compound & space group & theory & remark & result \\
\hline
cubic double perovskite Pb2ScNbO6 & - & MS0 & - & cell volume 541.1 Å³; number of atoms in the cell 40 \\
Ti2IrPt & P4/mmm & r²SCAN & - & conventional cell volume (4 atoms) 60.64 Å³ \\
Zn6Se2Te3S & C2 & rev-vdW-DF2 & - & conventional cell volume 522.1 Å³; number of formula units Z 2 \\
Co4PtPd2Ni3 & P4mm & EAM (force field) & - & unit cell volume (Z = 1) 122.1 Å³ \\
Ni2Cu3 & C2/m & DFT-LDA & - & unit-cell volume 106.2 Å³; number of atoms in the cell 10; volume per atom 10.62 Å³ \\
AcTe2S & Cmcm & optB86b-vdW & - & cell volume 480.8 Å³; number of atoms in the cell 16 \\
ZrRh2Pt5Al4 & I4/mmm & r²SCAN & - & unit cell volume 350.6 Å³; number of formula units Z 2; volume per atom 14.61 Å³ \\
CuAu-ordered Ga2PAs & P-4m2 & GGA-PBEsol & - & unit-cell volume 85.32 Å³; number of formula units Z 1 \\
InSc3Al2N6 & Cm & PET-OMat-S+D3(BJ) (machine-learned potential) & - & unit cell volume 311.4 Å³; number of atoms in the cell 24; volume per atom 12.98 Å³ \\
As2Te3 & P21/m & r²SCAN+D4 & - & cell volume (10 atoms) 295.5 Å³ \\
Cs2Sb & Pnma & HSE & it relaxed far from the starting structure & unit cell volume (24 atoms) 1201 Å³ \\
Mn2NiAl3 & P4/mmm & r²SCAN & - & unit cell volume (Z = 1) 77.34 Å³ \\